Within PET-MAD-S 1.6 (machine-learned potential), KRhS2 (R-3m, No. 166) is found to have a conventional cell volume (hexagonal axes) of 239.3 Å³ and a number of formula units Z of 3. Within LC-ωPBE, Cs3RbAg2Bi2 (Pm, No. 6) is found to have a conventional cell volume (8 atoms) of 339.0 Å³. Within PET-OMAD-S (machine-learned potential), BaSn2Te3 (P-3m1, No. 164) is found to have a conventional cell volume of 209.3 Å³ and a number of atoms in the cell of 6. Within rev-vdW-DF2, Sc2S3 (P-3m1) is found to have a conventional cell volume of 106.6 Å³ and a number of formula units Z of 1.